Computed values

Crystal & Symmetry & Functional & Result \\
\hline
compound Pd13Pb9 & - & DFT-r2SCAN & volume change on forming from the elements -10.9 %; heat of formation -598 kJ/mol; energy above competing phases 20.9 kJ/mol; Young's modulus 61.1 GPa; bulk modulus 105 GPa; shear modulus 22 GPa \\
Ca2CuGa3Ge4 & P-4m2 & DFT-r2SCAN & energy above hull 132 meV/atom; cohesive energy 3.49 eV/atom; states at Fermi level 0.22 per eV per atom; unenhanced Sommerfeld coefficient 5.2 mJ/(mol K²); density 5.37 g/cm³ \\
La3YAl8 & P3m1 & DFT-r2SCAN & energy above hull 31 meV/atom; cohesive energy 4.24 eV/atom; states at Fermi level 0.65 per eV per atom; unenhanced Sommerfeld coefficient 18.2 mJ/(mol K²); density 4.55 g/cm³ \\
CaZrPt2 & P4/mmm & DFT-r2SCAN & energy above hull 31 meV/atom; cohesive energy 5.84 eV/atom; states at Fermi level 0.57 per eV per atom; unenhanced Sommerfeld coefficient 5.36 mJ/(mol K²); density 10.64 g/cm³; formation energy with spin-orbit coupling -1.026 eV/atom \\
Pd5AgAu12 & C2/m & DFT-r2SCAN & energy above hull 5 meV/atom; cohesive energy 3.68 eV/atom; states at Fermi level 0.30 per eV per atom; unenhanced Sommerfeld coefficient 12.8 mJ/(mol K²); density 16.58 g/cm³; formation energy with spin-orbit coupling -0.106 eV/atom \\
NiMn2S4 & Fd-3m & DFT-r2SCAN & energy above hull 3 meV/atom; cohesive energy 4.10 eV/atom; states at Fermi level 0.36 per eV per atom; unenhanced Sommerfeld coefficient 5.88 mJ/(mol K²); density 4.18 g/cm³ \\
BaPdCuSn2 & P4/nmm & DFT-r2SCAN & energy above hull 48 meV/atom; cohesive energy 3.86 eV/atom; states at Fermi level 0.49 per eV per atom; unenhanced Sommerfeld coefficient 5.80 mJ/(mol K²); density 7.53 g/cm³; formation energy with spin-orbit coupling -0.548 eV/atom \\
Sc8CoPd2 & C2/m & DFT-r2SCAN & energy above hull 20 meV/atom; cohesive energy 4.50 eV/atom; states at Fermi level 0.87 per eV per atom; unenhanced Sommerfeld coefficient 22.7 mJ/(mol K²); density 4.66 g/cm³ \\